orthorhombic Fe2 Li1 O6 W1 (space group Fdd2) | r²SCAN+U | unit cell volume 862.4 Å³ | number of formula units Z 8
Pb2ZrTiO6 (space group Fm-3m) | DFT (PBEsol) | unit cell volume (40 atoms) 522.1 Å³
PdGeF6 (space group R-3) | DFT (PBE) | unit cell volume (hexagonal axes, Z = 3) 327.6 Å³
cubic B1 Nb1 (space group Fm-3m) | r2SCAN meta-GGA | unit-cell volume (8 atoms) 97.92 Å³
monoclinic Cu2 Mg1 Se1 Sn1 Te3 (space group Cm) | vdW-DF3-opt1 | unit cell volume 451.1 Å³ | number of formula units Z 2
CsNiC2N2Br (space group I4/mmm) | SevenNet-0 (machine-learned potential) | unit cell volume 623.8 Å³ | number of formula units Z 4 | volume per atom 22.28 Å³
orthorhombic C1 Cu2 (space group Pnnm) | DFT (PBEsol) | conventional cell volume (6 atoms) 63.15 Å³ | volume per atom 10.52 Å³
orthorhombic Au6 Hg1 Rb3 (space group Cmmm) | r2SCAN meta-GGA | unit-cell volume (Z = 2) 563.8 Å³ | volume per atom 28.19 Å³
rhombohedral Cu1 Ga1 Mg1 Sr1 (space group R3m) | DFT (PBEsol) | cell volume V (hexagonal axes) 284.8 Å³ | number of atoms in the cell 12 | volume per atom 23.73 Å³
orthorhombic Re3 Te8 W1 (space group Imm2) | rev-vdW-DF2 | unit-cell volume (Z = 2) 613.7 Å³ | volume per atom 25.57 Å³
hexagonal Al1 B2 (space group P6/mmm) | DFT-LDA | cell volume 24.61 Å³ | number of formula units Z 1
Cs2PtHg (space group Fm-3m) | r2SCAN meta-GGA | conventional cell volume 595.7 Å³ | number of formula units Z 4
hexagonal K1 Mo3 Se3 (space group P6₃/m) | r2SCAN meta-GGA | unit cell volume 328.4 Å³ | number of formula units Z 2 | volume per atom 23.46 Å³
trigonal Co2 Ni1 (space group P-3m1) | DFT (PBEsol) | volume of the conventional unit cell (3 atoms) 31.07 Å³ | volume per atom 10.36 Å³
tetragonal Hg3 Mg4 S6 Sn1 Te2 (space group I4mm) | PET-OMat-S (machine-learned potential) | unit cell volume 770.1 Å³ | number of atoms in the cell 32
LaSeF (space group P-6m2) | r2SCAN meta-GGA | volume of the conventional unit cell 64.02 Å³ | number of formula units Z 1 | volume per atom 21.34 Å³
monoclinic Ag2 Au1 F6 Ga1 (space group C2/m) | DFT (PBEsol) | unit cell volume 278.7 Å³ | number of formula units Z 2
triclinic As1 Co4 S4 Sb3 (space group P1) | MS1 | unit cell volume (Z = 1) 192.4 Å³ | volume per atom 16.03 Å³
monoclinic ordered Mg₀.₂₅Hg₀.₂₅Zn₀.₅S (space group Cm) | DFT (PBEsol) | volume of the conventional unit cell 343.1 Å³ | number of atoms in the cell 16
triclinic As3 Fe4 P1 Te4 (space group P1) | MACE-MPA-0 (machine-learned potential) | unit cell volume (Z = 1) 210.1 Å³ | volume per atom 17.51 Å³
orthorhombic Si1 Zn3 (space group Pmmm) | r2SCAN meta-GGA | conventional cell volume 58.31 Å³ | number of formula units Z 1
orthorhombic ordered Sn₀.₂₅Si₀.₇₅ (space group Fmm2) | GFN1-xTB (tight binding) | unit cell volume (16 atoms) 407.1 Å³
orthorhombic Cu1 Mg2 (space group Fddd) | r2SCAN meta-GGA | unit cell volume (48 atoms) 851.5 Å³
tetragonal Ru1 Sb2 U1 (space group P4/nmm) | DFT (PBEsol) | conventional cell volume (Z = 2) 168.2 Å³